Li2BaGeSe2S2 in C2 was studied in r2SCAN, where its shortest Ge–S distance equals 2.22 Å, its shortest Ge–Se distance equals 2.36 Å, its shortest Li–S distance equals 2.50 Å and its shortest Ba–S distance equals 3.23 Å.
Within r2SCAN, KAgCd in Imma is found to have a volumetric mass density of 5.37 g/cm3, a formation energy ΔEcp relative to the most competing phases of 33 meV/atom, a cohesive energy Ec of 1.63 eV per atom and a DOS at the Fermi level of 0.26 per eV per atom.
A substitutional fluorine impurity at the selenium site (F_Se) in RhPSe in P213 (in the growth environment that most promotes this defect) was studied in r²SCAN with HSE06 band edges, where its charge-state +1 formation energy (EF at the VB maximum) equals 1.08 eV and its charge-state 0 formation energy (EF at the VB maximum) equals 2.58 eV.
Within HSE06, a (101)-oriented surface of In3GaSb4 in I-42m (Sb termination above In, from the bulk band edges) is found to have a VBM depth below vacuum of 4.57 eV.
Cd3MnTe4 in Pmm2 was studied in Boltzmann equation in r²SCAN (remark: without scattering by spins), where its ratio of κL in the most conductive direction to that in the least conductive at 300 K (Boltzmann transport, r²SCAN) equals 1.11, its worst-direction phonon thermal conductivity kph at 300 K (Boltzmann transport, r2SCAN) equals 4.54 W/mK and its avg. lattice thermal conductivity (LTC) at 300 K with the r2SCAN meta-GGA equals 4.7 W/mK.
calcium disulphide (CaS2) in Immm was studied in r2SCAN, where its lowest optical-branch frequency at the BZ center (negative for an imaginary mode) equals 144.1 cm^-1.
Within r2SCAN, Pb5S3SeTe in R3m (remark: doubtful) is found to have a hole effective mass (harmonic mean over directions) of 0.155 mₑ.
TaCu3Po4 in P-43m was studied in r²SCAN+rVV10, where its volume per atom equals 27.6 Å^3/atom.
Within r²SCAN + SOC, FrAuSe2 in P4/mbm is found to have a spin splitting of the valence band of 0.00 meV, a valence-band spin-splitting coefficient α of 0.00 eV Å, a conduction-band spin splitting Δc of 0.00 meV and a spin-splitting coefficient αCB of 0.00 eV Å.
HfSi2GeO8 in Cmm2 was studied in vdW-DF-cx, where its average electron effective mass equals 0.46 mₑ.
A self-trapped hole in Al2SbAs in P-4m2 was studied in r²SCAN+rVV10 (remark: no self-trapped carrier was found), where its E_trap equals 0.00 eV.
amorphous Al–B–Si–O (22.4 at.% Al, 8.9 at.% B, 7.3 at.% Si and 61.5 at.% O) was studied in r²SCAN+rVV10 (remark: a learned potential made the glass; this method failed its lab check; its conductivities tend to be low), where its Allen–Feldman thermal conductivity κAF at T = 100 K equals 0.451 W/mK, its Allen–Feldman thermal conductivity κAF at T = 150 K equals 0.667 W/mK, its Allen–Feldman thermal conductivity κAF at T = 200 K equals 0.827 W/mK, its Allen–Feldman thermal conductivity κAF at T = 250 K equals 0.944 W/mK, its Allen–Feldman thermal conductivity κAF at T = 400 K equals 1.15 W/mK and its Allen–Feldman thermal conductivity κAF at T = 500 K equals 1.21 W/mK.
C9H14N3O10S3Sm in P-1 was studied in r²SCAN+rVV10, where its G equals 10.5 GPa, its Young's modulus equals 27.4 GPa, its Poisson ratio (ν) equals 0.31, its volumetric mass density equals 2.32 g/cm3, its B equals 22.1 GPa and its A^U equals 1.7.
Measurements on VOF (rutile, P42/mnm) find a density of 4.41 g/cm³ (X-ray density, X-ray cell). VOF in Ama2 was studied in r²SCAN+U, where its E_hull equals 8 meV/atom and its volumetric mass density equals 4.33 g/cm3.
Y2RuGa in P4/mmm was studied in r2SCAN, where its asymmetry parameter of the electric field gradient at Ga equals 0.00, its modulus of the gallium nuclear quadrupole coupling e²Qq/h equals 2.61 MHz and its highest Ga NQR frequency equals 1.30 MHz.
SrAg4Al4 in I4/m was studied in r2SCAN, where its interband part of Im ε(ω) at a photon energy of 3 eV equals 13 and its interband part of Im ε(ω) at a photon energy of 5 eV equals 3.6.
Within HSE06, the (10-10) surface of LaPdSn in P-62m (19.7 Å film) is found to have a work function of 2.68 eV.
CsTmZnSe3 in Cmcm was studied in r²SCAN+rVV10 and r²SCAN, where its ν of the strongest IR band equals 129 cm^-1, its intensity of the strongest infrared line equals 308 km/mol, its sum of infrared (IR) band intensities equals 943 km/mol and its maximum polar-mode LO frequency ωLO equals 249 cm^-1.
Within HSE06, BaCdOPo in P63mc (+0.75% equibiaxial strain in (10-10)) is found to have a theoretical energy band gap of 1.43 eV.
Within r2SCAN, TiCuB in Cmcm is found to have an unscreened plasma frequency of 3.78 eV, an rms band velocity at the Fermi level of 4.20 ×10⁵ m/s, a product of resistivity and mean free path of 16.0 ×10⁻¹⁶ Ω m², a lowest plasma frequency ωp of 1.93 eV, a max. plasma freq. of 4.60 eV and a resistivity scaling figure of merit ρλ for the best axis of 10.4 ×10⁻¹⁶ Ω m².
Within r2SCAN, a (10-10)-oriented surface of Ir6Sn5B2 in P-62m (Sn termination above Sn and 2 Ir) is found to have a mean in-plane tensile surface stress of 0.3 N/m.
Within r2SCAN, Co2Sn3 in C2/c is found to have an unscreened plasma frequency of 1.67 eV, an rms band velocity at the Fermi level of 2.51 ×10⁵ m/s, a product of resistivity and mean free path of 49.8 ×10⁻¹⁶ Ω m², a lowest plasma frequency ωp of 1.18 eV, a max. plasma freq. of 1.98 eV and a resistivity scaling figure of merit ρλ for the best axis of 39.6 ×10⁻¹⁶ Ω m².
Ag5ZnAl6 in Cmmm was studied in r2SCAN, where its volume per atom equals 16.4 Å^3/atom.
Within PET-OMat-S+D3(BJ) (machine-learned potential), Te4As3PI4 in P3m1 (+2.4% [1-100] uniaxial strain) is found to have a lowest optical-branch frequency at the BZ center (negative for an imaginary mode) of 54.83 cm^-1.
Within r2SCAN, Zr2Fe2In in Cmmm is found to have a zz component of the Zr electric-field-gradient tensor in its principal axis system of -2.80 ×10²¹ V/m², an asymmetry parameter of the electric field gradient at Zr of 0.41, a modulus of the zirconium nuclear quadrupole coupling e²Qq/h of 11.9 MHz, a highest Zr NQR frequency of 3.46 MHz, a zz component of the Fe electric-field-gradient tensor in its principal axis system of 6.31 ×10²¹ V/m² and an asymmetry parameter of the electric field gradient at Fe of 0.53.
Within r2SCAN, UCo4B in P6/mmm is found to have a bulk modulus K of 180 GPa.
Zr6C3ON2 in C2/m was studied in r2SCAN, where its bare conduction-electron plasma energy Ep equals 4.97 eV, its smallest principal value of unscreened ħω_p equals 4.21 eV, its first (lowest) plasmon energy equals 16.29 eV, its quasi-static Q_LSPR (−ε1/ε2) at 633 nm equals 1.2, its opaque-surface solar absorptance α_sol equals 38 % and its luminous transmittance of a 10 nm thick film equals 65 %.
barium ditelluride (BaTe2) in I4/mcm was studied in r2SCAN, where its mh* (Fröhlich model) equals 0.46 mₑ and its electron Fröhlich mass equals 0.56 mₑ.
Ba2ScPuO6 in Fm-3m was studied in r2SCAN, where its theoretical direct gap Eg^dir equals 0.90 eV and its bandgap calculated with spin–orbit coupling (SOC) equals 0.84 eV.
Within r²SCAN+rVV10, amorphous Zr76Ta24 oxide (remark: a learned potential made the glass) is found to have an average Z*(O) of -2.56 e, an average Z*(Ta) of 5.95 e and an average Z*(Zr) of 5.26 e.
Ga2PSb in R3m (+1.2% equibiaxial strain in (0001)) was studied in r2SCAN, where its lattice constant a equals 4.151 Å, its lattice constant c equals 40.01 Å, its volumetric mass density equals 4.877 g/cm3, its average nearest-neighbor distance ⟨dNN⟩ equals 2.463 Å, its distance from antimony to the closest atom in its first coordination shell equals 2.587 Å and its first-shell Sb bond distance (max.) equals 2.657 Å.
Within r²SCAN+rVV10 shifted to the HSE06 gap, Pb4Bi2S7 in R-3m is found to have a RI (long-wavelength limit) of 3.69, an optical permittivity ε_opt of 13.6, an index of refraction n for 589 nm light of 4.67, a long-wavelength Δn of 0.087, a birefringence at 589 nm of 0.003 and a direct absorption onset at α = 1 μm⁻¹ of 1.26 eV.